| Compound | Symmetry | System | Functional | Remark | Result | lab value |
|---|---|---|---|---|---|---|
| GeSb2S4 | I-4m2, #119 | - | PBEsol | - | energy of formation -0.21 eV/atom | - |
| ZnAg2GeTe4 | I-42m, #121 | I_Te, 1 in 16 | LDA | - | density of states within about 0.4 eV of the Fermi level 0.249 states/eV per atom | - |
| SnCa2S4 | Fdd2, #43 | - | r²SCAN+rVV10 | - | density 3.34 g/cm³; energy above competing phases 256 meV/atom; cohesive energy 4.27 eV/atom | SnCa2S4 (orthorhombic, Pnma): density 2.9256 g/cm³ (calculated from X-ray cell) |
| Sn2Ge2Si3 | R3m, #160 | -1.6% biaxial strain in the (0001) plane | GFN1-xTB (tight binding) | - | volume 25.0 Å³/atom | - |
| Ba3Cs2I8 | C2/m, #12 | - | r²SCAN+rVV10 | - | mean Bader charge (Cs) 0.84 e; mean Bader charge (Ba) 1.51 e; mean Bader charge (I) -0.78 e | - |
| Cs2H2SiP4O14 | P-1 | - | r²SCAN | - | gap slope with pressure 148 meV/GPa; calculated gap slope with log volume -3.16 eV; calculated least direct gap slope with log volume -3.23 eV; hydrostatic bulk modulus 21.4 GPa | - |
| Cu2GaCrO4 | P-3m1 | at 600 K | r²SCAN+U | - | median free path (heat carriers) 64 nm; median speed (heat carriers) 3.6 km/s; median lifetime (heat carriers) 13 ps | - |
| Cs3Tl2NpSe6 | C2/m | - | r²SCAN+rVV10 | - | mean Bader charge (Cs) 0.77 e; mean Bader charge (Tl) 0.75 e; mean Bader charge (Np) 1.92 e; mean Bader charge (Se) -0.96 e | - |
| C24H30N4NiO2 | P-1, #2 | - | r²SCAN+rVV10 | - | mean electron mass 44.00 m_e | - |
| PtPdTi | Pnma, #62 | - | r²SCAN | - | bulk modulus 202 GPa | - |
| MoWPuNaO8 | I-4, #82 | - | r²SCAN+U | - | energy of formation -2.53 eV/atom | - |
| GaNiYGe2 | Cmmm, #65 | (131) slab, NiGaGe2 termination above 2 Y | r²SCAN | - | surface energy 1.08 J/m2 | - |
| Ag2ScAsSe4 | Imma | - | r²SCAN | - | energy above hull 62 meV/atom; cohesive energy 3.50 eV/atom; density 6.23 g/cm³ | - |
| Li2O | Pnma, #62 | - | HSE06 | - | calculated smallest direct gap 7.548 eV | - |
| Sr2Cs3Cl7 | I4/mmm, #139 | - | r²SCAN+rVV10 | - | nearest neighbours (Sr–Cl) 2.80 Å; nearest neighbours (Cs–Cl) 3.36 Å | - |
| ordered Hf3In0.5Al0.5 | P4/mmm, #123 | Pb_Al, 1 in 4 | r²SCAN | - | lattice constant a 4.384 Å; lattice constant c 8.760 Å; mean distance from the doped site to its 12 nearest neighbours 3.124 Å; change in volume per atom 1.126 % | - |
| PtPd7W2Mo2 | Pmm2, #25 | - | r²SCAN | - | calculated band gap 0.00 eV | - |
| CsY2TlS4 | P-6m2 | - | MACE-MPA-0 (machine-learned potential) | - | shear modulus (Hill average) 23.57 GPa; Young's modulus (Hill average) 59.45 GPa; elastic constant C11 76.04 GPa; elastic constant C12 24.97 GPa; elastic constant C13 23.87 GPa; elastic constant C33 75.67 GPa | - |
| Ba2Mg3F10 | C2/m | - | r²SCAN | - | electron mass (at 21° from the normal to the ab plane) 0.47 m_e; electron mass (along b) 0.54 m_e; electron mass (at 21° from a) 0.58 m_e | - |
| Ba2MgB6O12 | R-3 | F on O's site, site 18f at 0.01 0.77 0.08 | r²SCAN with HSE06 band edges | - | zero phonon line (hole capture at charge -1) 4.69 eV; relaxation energy (hole capture at charge -1) 2.30 eV; mean phonon energy (hole capture at charge -1) 89 meV; classical barrier to nonradiative capture (hole capture at charge -1) 0.62 eV; emission peak if radiative (hole capture at charge -1) 2.39 eV; emission width at 300 K (hole capture at charge -1) 1.10 eV | - |
| Sc2Ba2O5 | Pnma, #62 | at 300 K | r²SCAN | - | lattice thermal conductivity 2.9 W/(m K); isotopically pure lattice thermal conductivity 2.9 W/(m K); lattice thermal conductivity in 100 nm grains 2.1 W/(m K); lattice thermal diffusivity 1.4 mm²/s; isochoric heat capacity 2.12 MJ/(m³ K); heat capacity weighted anharmonic linewidth percent of frequency 3.5 | - |
| TaSc2LiN4 | Fmm2, #42 | - | r²SCAN | - | cohesive energy with spin-orbit coupling 6.25 eV/atom | - |
| Hf6Co16Ge7 | Fm-3m | - | r²SCAN | - | volume 13.1 Å³/atom | - |
| PdKRbBr4 | Pmmm, #47 | - | PBEsol | - | lowest optical phonon at the zone centre (negative if imaginary) 49.80 cm⁻¹ | - |
| CaBa2SeO6 | Fm-3m, #225 | - | MACE-MPA-0 (machine-learned potential) | - | shear modulus (Hill average) 60.12 GPa; Young's modulus (Hill average) 149.4 GPa; elastic constant C11 180.1 GPa; elastic constant C12 55.25 GPa; elastic constant C44 58.64 GPa; Poisson's ratio (Hill average) 0.243 | - |
| CaBa2Te3 | P-3m1, #164 | - | PBEsol | - | elastic constant C13 26.16 GPa; elastic constant C33 53.00 GPa; elastic constant C44 27.97 GPa; Poisson's ratio (Hill average) 0.265; longitudinal speed of sound in a polycrystal 3.447 km/s; transverse speed of sound in a polycrystal 1.950 km/s | - |
| InPS4 | P2_1/c, #14 | - | r²SCAN+rVV10 shifted to the HSE06 gap | - | refractive index at 589 nm (at 64° from c) 2.30; refractive index at 589 nm (along b) 2.44; refractive index at 589 nm (at 19° from a) 2.47 | InPS4 (I-4): refractive index 2.3495 (at 643.8 nm, in the basal plane) |
| Ti2CO | I4_1/amd, #141 | - | PBEsol | without LO-TO splitting | top optical phonon 692 cm-1 | - |
| TlSr8Al11O24Se2 | P-4 | (101) surface | r²SCAN | - | surface energy 1.05 J/m2 | - |
| MgFr2Se2 | Ibam, #72 | - | r²SCAN+rVV10 | - | energy above hull 0.0 meV/atom; density 5.48 g/cm³; formation energy with spin-orbit coupling -1.445 eV/atom | - |
| Fe3CoLi4O8 | Pmma, #51 | - | r²SCAN+U | - | net moment 1.19 μB/atom | - |
| amorphous HfAl2O5 | - | F on O's site, mean over sites, Fermi level at the valence band's top, against F2 molecules and O2 molecules | r²SCAN | the same calculation in HSE06 failed its lab check; a learned potential made the glass | formation energy (charge +1) -2.46 eV; formation energy (charge 0) 1.74 eV; formation energy (charge -1) 5.60 eV | - |